crystal, symmetry, theory, principal component of the electric field gradient at the copper site [×10²¹ V/m²], EFG asymmetry parameter η at the Cu site, Cu NQCC (absolute value) [MHz], highest pure quadrupole resonance frequency of copper [MHz], principal component of the electric field gradient at the nickel site [×10²¹ V/m²], EFG asymmetry parameter η at the Ni site
CuNi3S8, R-3, r2SCAN, 0.44, 0.76, 2.35, 1.29, 1.34, 0.53